Simulation summary

Task: estimate the PBEsol0 result for BaTiPb2O6 in P4mm.
Answer: wavenumber of the lowest-lying optical phonon at the Brillouin zone centre (negative if imaginary) -68.07 cm⁻¹

Task: estimate the hybrid DFT (HSE06) result for CuAuCdGeS3Te in P1 (under an applied pressure of 4 GPa).
Answer: wavenumber of the lowest-lying optical phonon at the Brillouin zone centre (negative if imaginary) 25.95 cm⁻¹

Q: What does DFT (r2SCAN) give for Be2ZnHgS4 in P-42m?
A: The wavenumber of the lowest-lying optical phonon at the Brillouin zone centre (negative if imaginary) is 67.48 cm⁻¹.

Task: estimate the DFT (PBEsol) result for BaMgZnGa2 in I-4m2.
Answer: wavenumber of the lowest-lying optical phonon at the Brillouin zone centre (negative if imaginary) 83.56 cm⁻¹